Calculated properties

Co2(SeO3)F2 in Pnma
functional: r²SCAN+U
percent change of axes for 1 percent of volume (a): 0.31
percent change of axes for 1 percent of volume (b): 0.23
percent change of axes for 1 percent of volume (c): 0.47

TbGa6 in P4/nbm
functional: r2SCAN meta-GGA
percent change of axes for 1 percent of volume (a): 0.40
percent change of axes for 1 percent of volume (c): 0.20

MgZn3Te4 in I-42m
functional: r²SCAN+rVV10
percent change of axes for 1 percent of volume (a): 0.34
percent change of axes for 1 percent of volume (c): 0.33

Ba3Mg2Cu2Sb4 in P-3m1
functional: r²SCAN+rVV10
percent change of axes for 1 percent of volume (a): 0.30
percent change of axes for 1 percent of volume (c): 0.40

Bi4GeSe7 in P-3m1
functional: r²SCAN+rVV10
percent change of axes for 1 percent of volume (a): 0.17
percent change of axes for 1 percent of volume (c): 0.65

MgHgS2 in P3m1
functional: r2SCAN meta-GGA
percent change of axes for 1 percent of volume (a): 0.34
percent change of axes for 1 percent of volume (c): 0.31

Rb2O2H2SeCl4 in Cmc2_1
functional: r2SCAN meta-GGA
percent change of axes for 1 percent of volume (a): 0.41
percent change of axes for 1 percent of volume (b): 0.24
percent change of axes for 1 percent of volume (c): 0.35

Ce2N2Se in P-3m1
functional: r2SCAN meta-GGA
percent change of axes for 1 percent of volume (a): 0.33
percent change of axes for 1 percent of volume (c): 0.35

Ni3B in Pnma
functional: r2SCAN meta-GGA
percent change of axes for 1 percent of volume (a): 0.33
percent change of axes for 1 percent of volume (b): 0.34
percent change of axes for 1 percent of volume (c): 0.33

α-magnesium sulphate
functional: r2SCAN meta-GGA
percent change of axes for 1 percent of volume (a): 0.11
percent change of axes for 1 percent of volume (b): 0.35
percent change of axes for 1 percent of volume (c): 0.54

Fe3Pd5 in Cmmm
functional: r2SCAN meta-GGA
percent change of axes for 1 percent of volume (a): 0.34
percent change of axes for 1 percent of volume (b): 0.37
percent change of axes for 1 percent of volume (c): 0.30

NiVO4 in C2/m
functional: r²SCAN+U
percent change of axes for 1 percent of volume (a): 0.13
percent change of axes for 1 percent of volume (b): 0.10
percent change of axes for 1 percent of volume (c): 0.72

Mn3Pd5 in Cmmm
functional: r2SCAN meta-GGA
percent change of axes for 1 percent of volume (a): 0.24
percent change of axes for 1 percent of volume (b): 0.37
percent change of axes for 1 percent of volume (c): 0.39

Ga4AlSb5 in R3m
functional: r²SCAN+rVV10
percent change of axes for 1 percent of volume (a): 0.34
percent change of axes for 1 percent of volume (c): 0.33

X2-yttrium monosilicate
functional: r2SCAN meta-GGA
percent change of axes for 1 percent of volume (a): 0.18
percent change of axes for 1 percent of volume (b): 0.43
percent change of axes for 1 percent of volume (c): 0.37

Sr3Mo2O7 in Immm
functional: r²SCAN+U
percent change of axes for 1 percent of volume (a): 0.27
percent change of axes for 1 percent of volume (b): 0.35
percent change of axes for 1 percent of volume (c): 0.38